First-principles data

PBEsol+SOC run on ScFeC2 (space group Amm2) (remark: other calculations of this phase find no net moment) finished: total magnetic moment = 0.91 μB per formula unit
DFT (r2SCAN) run on β-NaFeO2-type ZnGeN2 finished: net moment = 0.00 μB/formula unit
r²SCAN+rVV10 run on Mg2CoSe3 (space group Pmmn) finished: magnetic moment = 0.00 μB per formula unit
DFT (r2SCAN) run on ScZr3O4 (space group Pm-3m) finished: net magnetic moment = 0.00 μB per formula unit
DFT (r2SCAN) run on Rb2AcF6 (space group Immm) finished: magnetic moment = 1.00 μB per formula unit
r²SCAN+U run on K2MoF6 (space group C2/m) (remark: the magnetic order is undecided) finished: net magnetic moment = 2.00 μB per formula unit
DFT (r2SCAN) run on Li3Cr3SiO8 (space group P2) (remark: another spin order may be lower) finished: total magnetic moment per formula unit = 3.0 μB
hybrid DFT (HSE06) run on BeAs2O6 (space group C2) finished: total spin moment = 0.00 μB/formula unit
DFT (PBE) run on Pt2MnGa (space group Fm-3m) (remark: another spin order may be lower) finished: net magnetisation per formula unit = 4.16 μB
DFT (r2SCAN) run on BiAlO3 (space group R3m) finished: total spin moment = 0.00 μB/formula unit
DFT (r2SCAN) run on Y2NpN4 (space group Pbam) finished: net magnetic moment = 0.00 μB/formula unit
r²SCAN+rVV10 run on Nd8Th (space group I4/mmm) (remark: 4f moments left out) finished: total spin moment per formula unit = 0.00 μB
optB86b-vdW run on Ge4SiSb3 (space group R3m) finished: net moment = 0.00 μB/formula unit
DFT (r2SCAN) run on Yb6RuO12 (space group R-3) finished: total spin moment per formula unit = 10.00 μB
DFT (r2SCAN) run on NH4ScCl4 (space group I41/a) finished: total spin moment per formula unit = 0.00 μB
DFT (PBE) run on EuSrO2 (space group P4/mmm) (remark: another spin order may be lower) finished: net magnetic moment = 6.99 μB/formula unit
r²SCAN+rVV10 run on PbV2O6 (space group Cm) finished: net magnetic moment = 0.00 μB/formula unit
r²SCAN+rVV10 run on SmPtGeBr7 (space group Cmc21) (remark: 4f moments left out) finished: magnetic moment per formula unit = 0.00 μB
DFT (LDA) run on LiSnSb (space group F-43m) finished: total moment μ_tot = 0.00 μB per formula unit
DFT (r2SCAN) run on Mn6CoRu (space group Cmmm) finished: net moment per formula unit = 8.92 μB
DFT (r2SCAN) run on ScZrZn2 (space group Cmcm) finished: total spin moment = 0.00 μB per formula unit
DFT (r2SCAN) run on CaBiO2Br (space group Cmcm) finished: total spin moment = 0.00 μB/formula unit
DFT (r2SCAN) run on MnFe3Co2Pd4 (space group Pmm2) (remark: another spin order may be lower) finished: magnetic moment = 18.48 μB per formula unit
r²SCAN+rVV10 run on CdTe2 (space group P-421m) finished: magnetic moment = 0.00 μB/formula unit
r²SCAN+rVV10 run on Bi23MoAs8Te24 (space group Cm) finished: total magnetic moment per formula unit = 3.00 μB
DFT (r2SCAN) run on YB6 (space group Pm-3m) finished: magnetic moment per formula unit = 0.00 μB
DFT (PBE) run on Cs6SnI2 (space group P4/mnc) finished: magnetic moment = 0.00 μB per formula unit
hybrid DFT (HSE06) run on CdHfF6 (space group Fm-3m) finished: magnetic moment = 0.00 μB per formula unit
DFT (PBE) run on GdAuIn (space group P-62m) (remark: other calculations of this phase find no net moment) finished: net moment per formula unit = 7.14 μB
MS-B86bl run on tetragonal ZnV2O4 finished: magnetic moment = 0.00 μB per formula unit
r²SCAN+U run on LiAlV4O6 (space group P-31m) finished: total spin moment per formula unit = 0.00 μB
DFT (r2SCAN) run on Al4Si4C7 (space group R-3m) finished: magnetic moment = 0.00 μB/formula unit